DFT results

formula, space group, functional, result
monoclinic La4IrCu, P21/m, r2SCAN, maximum ρλ over the transport axes 26.8 ×10⁻¹⁶ Ω m²
tetragonal Zr2MoRu, P4/mmm, r2SCAN, maximum ρλ over the transport axes 8.93 ×10⁻¹⁶ Ω m²
Y2ScSb3, C2/m, r2SCAN+rVV10, maximum ρλ over the transport axes 64.2 ×10⁻¹⁶ Ω m²
rhombohedral La4PtAg2In, R-3m, r2SCAN, maximum ρλ over the transport axes 23.3 ×10⁻¹⁶ Ω m²
monoclinic NbWMo3, C2/m, r2SCAN, maximum ρλ over the transport axes 9.65 ×10⁻¹⁶ Ω m²
Ba2PdPt3Ge4, P-4m2, r2SCAN, maximum ρλ over the transport axes 50.9 ×10⁻¹⁶ Ω m²
trigonal LiAcIr2Ga2, P-3m1, r2SCAN, maximum ρλ over the transport axes 22.1 ×10⁻¹⁶ Ω m²
tetragonal Am2TiO4, I4/mmm, r2SCAN+U, maximum ρλ over the transport axes 183 ×10⁻¹⁶ Ω m²; current spin polarisation P 70 %